formula & symmetry & functional & average hole effective mass [m_e] & DOS effective mass of electrons m$_{de}$ [m_e] & effective electron mass m$_n$* in the direction of lowest mass [m_e] & maximum directional electron effective mass [m_e] & energy of the next band above the CBM at the same k-point, relative to the CBM [eV] & valence-band DOS effective mass [m_e] \\
\hline
LiSrAs & #62 & a calculation of effective masses (r2SCAN on HSE06+D3's structure, without spin-orbit coupling) & 0.47 & 0.65 & 0.24 & 1.37 & 0.51 & 0.54 \\